With r²SCAN+rVV10, we obtain for AlICl6 (P21) a mean Bader basin volume (Al) of 4.5 Å³, a mean Bader basin volume (I) of 27.9 Å³ and a mean Bader basin volume (Cl) of 32.3 Å³.
Calculations on Y4RuTe3 (Cmmm) with r²SCAN+rVV10 yield a volume of 28.2 Å³/atom.
With DFT (r2SCAN), we obtain for SrLa5Sn3 (P63/mcm) a states at the Fermi level per eV per atom of its element (Sr 4d) of 0.42, a states at the Fermi level per eV per atom of its element (La 5d) of 0.64, a states at the Fermi level per eV per atom of its element (La 4f) of 0.076, a states at the Fermi level per eV per atom of its element (Sn 5s) of 0.014 and a states at the Fermi level per eV per atom of its element (Sn 5p) of 0.15.
With DFT (r2SCAN), we obtain for SrLaPt2 (P21/m) (remark: metallic, and in good metals electrons carry most of the heat) a bulk over shear modulus of 2.67, a longitudinal sound speed of 3.25 km/s, a transverse sound speed of 1.62 km/s, a mean sound speed of 1.82 km/s, a Debye temperature of 183 K and a minimum lattice thermal conductivity of 0.41 W/(m K).
Calculations on the 119Sn Mössbauer spectrum of Ba2NiPd3Sn4 (P-4m2) with DFT (r2SCAN) yield a mean isomer shift against CaSnO3 or SnO2 of 1.94 mm/s.
Calculations on the (010) surface of Ba3Mo2O2(PO4)4 (P-1) (terminated by O over O and Ba2O2) with r²SCAN+U yield a filled surface states above valence top of 0.24 eV and a tensile surface stress averaged over directions of -0.1 N/m.
Calculations on SrScIrO6 (P312) with DFT (r2SCAN) yield a permittivity at 633 nm (ε1) of 6.5 and a permittivity at 633 nm (ε2) of 6.4.
With r²SCAN+rVV10 shifted to the HSE06 gap, we obtain for TlHg2PuBr8 (P-1) a calculated onset above band gap of 0.90 eV, an onset of direct absorption at 10 per μm of 4.93 eV, a direct absorption at 589 nm of 0.00 per μm and an efficiency of an ideal solar cell 0.5 μm thick by direct absorption of 2.0 %.
Calculations on ordered K0.5Li0.5SnCl3 (P1) with r²SCAN+rVV10 yield an electron density of states mass of 1.1 m_e, an effective density of conduction states at 300 K of 2.8e+19 per cm³, a distance to the next conduction band of 0.46 eV, a hole mass of 1.7 m_e, a hole density of states mass of 1.6 m_e and an effective density of valence states at 300 K of 5.3e+19 per cm³.
Calculations on the (110) surface of Y5Cu4Ga (P4/mmm) (d_slab = 7.3 Å) with DFT-LDA (remark: doubtful: it includes the strain energy of another functional's geometry) yield a surface energy of 1.31 J/m2.
With r²SCAN+rVV10, we obtain for Na2Al2Sb3 (P21/c) a calculated least direct gap of 1.03 eV and a calculated band gap with spin-orbit coupling of 0.83 eV.
Calculations on V12MoSn3 (Pmmm) with DFT (r2SCAN) yield a volume of 14.8 Å³/atom.
With DFT (PBEsol), we obtain for TiWSi4 (P4/mmm) a magnetic moment of 0.00 μB/atom.
Calculations on Mg2Pd4SnSb (R-3m) with DFT (r2SCAN) yield a shear modulus of 35.1 GPa, a Young's modulus of 95.9 GPa, a Poisson ratio of 0.37, a density of 8.79 g/cm³, a hydrostatic bulk modulus of 119 GPa and a universal anisotropy index of 2.6.
With hybrid DFT (HSE06), we obtain for Sm2MnRhO6 (P-1) a density of 7.90 g/cm³ and an energy above competing phases of 13 meV/atom.
With DFT (r2SCAN), we obtain for silver substituting for germanium in amorphous Ge33.33O66.67 (Δμ_Ag = 0 (fcc Ag), Δμ_Ge = 0 (elemental Ge), E_F − E_VBM = 0, site average) (remark: the same calculation in HSE06 failed its lab check; a learned potential made the glass) a formation energy (charge -1) of 8.80 eV and a formation energy (charge -2) of 11.76 eV.
With hybrid DFT (HSE06), we obtain for a hafnium–oxygen divacancy (V(Hf)–V(O)) in ordered Hf0.5Zr0.5O2 (Pc) (chemically ordered alloy) (remark: v_Hf–v_O(-4) may not be converged) a transition level above valence band (-3/-4) of 5.31 eV and a transition level below conduction band (-3/-4) of 0.27 eV.
Calculations on ScRh3Si7 (R-3c) with DFT (r2SCAN) (remark: metallic, and in good metals electrons carry most of the heat) yield a bulk over shear modulus of 1.64, a longitudinal sound speed of 7.41 km/s, a transverse sound speed of 4.29 km/s, a mean sound speed of 4.77 km/s, a Debye temperature of 581 K and a minimum lattice thermal conductivity of 1.5 W/(m K).
Calculations on Ca2Ga2Sn (Cmmm) with DFT (r2SCAN) yield a nearest neighbours (Ga–Ga) of 2.60 Å, a nearest neighbours (Ga–Sn) of 3.04 Å and a nearest neighbours (Ca–Ga) of 3.15 Å.
Calculations on a gallium-site vacancy in InGaZnO4 (P2/m) (chemically ordered alloy) with DFT (r2SCAN) (remark: the host may rearrange around v_Ga(0); v_Ga can rearrange into a lower defect) yield a metastable transition level above valence band (0/-1) of 0.33 eV.
With PET-OMat-S (machine-learned potential), we obtain for MoPt3Al2 (P4/mmm) (lattice fixed to that of MoRh3Al2) (remark: without LO-TO splitting) a highest zone-center phonon of 363 cm-1.
Calculations on AlAs (110) [F-43m] covered by ZnO (11-20) [P63mc] with r²SCAN+rVV10 yield a work of separation of 1.41 J/m², a shortest distance across of 1.76 Å and an interface dipole of -0.391 eV.
With DFT (r2SCAN), we obtain for Na4Tb3ScS8 (R-3m) a hole mass (in the ab plane) of 0.68 m_e and a hole mass (along c) of 3.6 m_e.
Calculations on Nb3Pd (Cmmm) with DFT (r2SCAN) (remark: metallic, and in good metals electrons carry most of the heat) yield an electronic thermal conductivity by Wiedemann Franz at 300 K of 38 W/(m K), a bulk over shear modulus of 3.13, a longitudinal sound speed of 5.34 km/s, a transverse sound speed of 2.53 km/s, a mean sound speed of 2.85 km/s, a Debye temperature of 329 K and a minimum lattice thermal conductivity of 0.87 W/(m K).